formula  space group  method  unit-cell volume [Å³]  number of atoms in the cell  volume per atom [Å³]
YCr<sub>2</sub>Ge<sub>2</sub>  I4/mmm  DFT (r2SCAN)  180.6  10  18.06